{"formula": "omeiite (OsAs2)", "case": "at 300 K", "xc": "r²SCAN", "frequency below which heat is carried (50%) [cm-1]": 94, "frequency below which heat is carried (90%) [cm-1]": 204}
{"formula": "InMnMgO4", "sg": "P4122", "case": "at 600 K", "xc": "r²SCAN+U", "frequency below which heat is carried (50%) [cm-1]": 65, "frequency below which heat is carried (90%) [cm-1]": 179}
{"formula": "Al2GaTe3", "sg": "C2/m", "case": "at 600 K", "xc": "r²SCAN+rVV10", "frequency below which heat is carried (50%) [cm-1]": 38, "frequency below which heat is carried (90%) [cm-1]": 81}
{"formula": "Sr7ZrB6O18", "sg": "R-3", "case": "at 300 K", "xc": "r²SCAN", "frequency below which heat is carried (50%) [cm-1]": 37, "frequency below which heat is carried (90%) [cm-1]": 175}
{"formula": "CoNaF3", "sg": "Pnma", "case": "at 300 K", "xc": "r²SCAN+U", "frequency below which heat is carried (50%) [cm-1]": 64, "frequency below which heat is carried (90%) [cm-1]": 325}
{"formula": "Pd4Zr2HfSb4", "sg": "I-42m", "case": "at 600 K", "xc": "r²SCAN", "frequency below which heat is carried (50%) [cm-1]": 41, "frequency below which heat is carried (90%) [cm-1]": 98}
{"formula": "V2CrKO7", "sg": "P2/c", "case": "at 600 K", "xc": "r²SCAN+U", "frequency below which heat is carried (50%) [cm-1]": 71, "frequency below which heat is carried (90%) [cm-1]": 384}
{"formula": "CoMgF4", "sg": "I41md", "case": "at 600 K", "xc": "r²SCAN+U", "frequency below which heat is carried (50%) [cm-1]": 93, "frequency below which heat is carried (90%) [cm-1]": 257}